| Formula | Space group | Functional | Energy above hull [meV/atom] | Cohesive energy [eV/atom] | States at Fermi level [per eV per atom] | Unenhanced Sommerfeld coefficient [mJ/(mol K²)] | Density [g/cm³] | Formation energy with spin-orbit coupling [eV/atom] |
|---|---|---|---|---|---|---|---|---|
| RhPt₅ | C2/m | r2SCAN | 7 | 5.65 | 1.24 | 17.58 | 19.74 | -0.011 |
| La₄InBiO | Cmcm | r2SCAN+rVV10 | 81 | 5.02 | 0.70 | 11.48 | 7.12 | -1.448 |